{"formula": "WMoSe4", "sg": "Pmmn", "case": "sheet, 2 layers", "xc": "PBE+D3(BJ)", "cleavage energy Ecl [J/m2]": 0.59}
{"formula": "SbBr3", "sg": "C2/m", "case": "free-standing 2D crystal, number of layers: 2", "xc": "PBE+D3(BJ)", "cleavage energy Ecl [J/m2]": 0.18}